First-principles data

Q: What does r2SCAN+rVV10 give for KBiS2 (R-3m)?
A: The unit cell volume (hexagonal axes) is 321.4 Å³, the number of formula units Z is 3 and the volume per atom is 26.78 Å³.

Q: What does PET-MAD-S 1.6 (machine-learned potential) give for tetragonal RhCu<sub>5</sub> (P4/mmm, no. 123)?
A: The volume of the unit cell (6 atoms) is 71.62 Å³.

Task: estimate the r2SCANh result for orthorhombic Rb<sub>2</sub>LiTaO<sub>4</sub> (Pca2<sub>1</sub>, no. 29).
Answer: unit-cell volume (64 atoms) 1123 Å³

Q: What does r2SCAN give for triclinic Ti<sub>7</sub>V(CO<sub>3</sub>)<sub>16</sub> (P-1, no. 2)?
A: The unit-cell volume (72 atoms) is 830.2 Å³.

Q: What does r2SCAN give for tetragonal Mg<sub>5</sub>RhZn (P4/mmm, no. 123)?
A: The cell volume V is 136.6 Å³ and the number of atoms in the cell is 7.

Task: estimate the PET-OMat-S (machine-learned potential) result for cubic Cs<sub>2</sub>SrOsO<sub>6</sub> (Fm-3m, no. 225).
Answer: cell volume 699.4 Å³ and number of formula units Z 4

Q: What does HSE06 give for chalcopyrite CdGeP<sub>2</sub> (I-42d, no. 122)?
A: The conventional cell volume (Z = 4) is 359.8 Å³.

Task: estimate the r2SCAN+rVV10 result for orthorhombic Cs<sub>4</sub>CuO<sub>3</sub> (Immm, no. 71).
Answer: conventional cell volume (32 atoms) 854.4 Å³

Task: estimate the MACE-MPA-0+D3(BJ) (machine-learned potential) result for monoclinic Cs<sub>2</sub>H<sub>4</sub>AsPO<sub>8</sub> (Pm, no. 6).
Answer: cell volume V 243.5 Å³ and number of formula units Z 1

Q: What does PBE give for orthorhombic CsNaCd<sub>8</sub>P<sub>6</sub> (Pmmm, no. 47)?
A: The unit cell volume is 414.0 Å³ and the number of formula units Z is 1.

Task: estimate the r2SCAN+rVV10 result for La2Os2I (P63/mmc).
Answer: cell volume (Z = 2) 287.0 Å³

Task: estimate the r2SCAN+rVV10 result for Ag₂MgSiTe₄ (I4̄).
Answer: cell volume V 491.8 Å³, number of atoms in the cell 16 and volume per atom 30.74 Å³